Task: estimate the vdW-DF3-opt1 result for ordered Zr0.5Ti0.5Te2 [P2/m].
Answer: density of states within about 0.4 eV of the Fermi level 0.459 states/eV per atom

Task: estimate the r2SCAN meta-GGA result for LiYbF4 (lithium ytterbium fluoride) [I41/a].
Answer: mean Bader charge (Li) 0.92 e, mean Bader charge (Yb) 2.35 e and mean Bader charge (F) -0.82 e

Task: estimate the HSE06 hybrid DFT result for intermetallic VCr2Ga [Ama2].
Answer: computed band gap 0.00 eV

Task: estimate the SevenNet-0 (machine-learned potential) result for intermetallic TiNb3NiCu3 [Pmm2] (remark: doubtful: it relaxed to a cell whose proportions differ from the given one's by over 8%).
Answer: bulk modulus 179 GPa

Q: What does the study of a defect (r2SCAN, against HSE06's band edges) give for Rb on Ba's site in Ba3Mo2O9 [R-3c]?
A: The defect's formation energy in mid-gap, under the growth that favours it is 0.85 eV.

Task: estimate the r2SCAN with HSE06 band edges result for a sodium-on-tantalum antisite defect (Na_Ta) in sodium tantalum oxide NaTa3O8 [Ibam] (Wyckoff 8j, x = 0.24, y = 0.26, z = 0).
Answer: unpaired electrons (charge -2) 0.00 and unpaired electrons (charge -4) 0.00

Task: estimate the HSE06 + spin-orbit coupling result for hole carriers in lutetium aluminum carbide LuAl3C3 [P63/mmc].
Answer: Seebeck coefficient at 600 K (doping 1e+18 per cm³) 495 μV/K, Seebeck coefficient at 600 K (doping 1e+19 per cm³) 303 μV/K and Seebeck coefficient at 600 K (doping 1e+20 per cm³) 128 μV/K

Task: estimate the r2SCAN+rVV10 result for the strontium tin selenide SrSn3Se4 [Pm].
Answer: isochoric specific heat at 298 K 0.256 J/(g K)

Q: What does HSE06 hybrid DFT give for the barium palladium thorium oxide Ba2PdThO6 [Fm-3m]?
A: The computed band gap is 3.55 eV.

Task: estimate the DFT (PBEsol) result for Cs3PS3 [R3m] (+1.5% strain applied along the [1-100] axis).
Answer: computed smallest direct gap 2.493 eV

Q: What does r2SCAN + spin-orbit coupling give for Mg2Ir5AlB2 [P4/mbm] (remark: The undoped crystal's own electrons and holes change the coefficient by 10 μV/K or more up to 10²¹ per cm³ at 300 K, up to 10²¹ at 600 K and up to 10²¹ at 900 K, and the second set's often at heavier doping and lower temperature too. Those values hang on the overlap, and on giving electrons and holes the same relaxation time. r2SCAN can close a real gap)?
A: The undoped conductivity over relaxation time (300 K) is 330 ×10¹⁸ per Ω m s, the undoped conductivity over relaxation time (600 K) is 330 ×10¹⁸ per Ω m s and the undoped conductivity over relaxation time (900 K) is 330 ×10¹⁸ per Ω m s.

Q: What does r2SCAN meta-GGA give for Tl2VSe2F [P21/m]?
A: The field gradient Vzz (V) is 2.49 ×10²¹ V/m², the field gradient's asymmetry (V) is 0.27, the quadrupole coupling size (V) is 3.14 MHz, the highest NQR line (V) is 0.667 MHz, the field gradient Vzz (F) is 1.46 ×10²¹ V/m² and the field gradient's asymmetry (F) is 0.41.

Q: What does r2SCAN meta-GGA give for Tl4UO2(CO3)3 [C2/c]?
A: The mean Bader basin volume (Tl) is 29.7 Å³, the mean Bader basin volume (U) is 14.2 Å³, the mean Bader basin volume (C) is 3.4 Å³ and the mean Bader basin volume (O) is 15.3 Å³.

Task: estimate the r2SCAN meta-GGA result for Cu2CdGeTeS3 [Cm].
Answer: band edge's slope at 300 K (valence edge at a fixed lattice) 0.01 meV/K, band edge's zero point shift (valence edge at a fixed lattice) 14 meV and band edge's shift at 300 K (valence edge at a fixed lattice) 13 meV

Q: What does r2SCAN meta-GGA give for intermetallic Gd2Co2Hg [Cmmm]?
A: The plasma frequency is 3.99 eV, the rms Fermi velocity is 4.25 ×10⁵ m/s, the resistivity times mean free path is 15.4 ×10⁻¹⁶ Ω m², the lowest plasma frequency is 3.44 eV, the highest plasma frequency is 4.55 eV and the resistivity times mean free path along best axis is 12.3 ×10⁻¹⁶ Ω m².

Task: estimate the r2SCAN meta-GGA result for intermetallic NiRhSn2 [P-3m1].
Answer: resistivity times mean free path along worst axis 18.4 ×10⁻¹⁶ Ω m²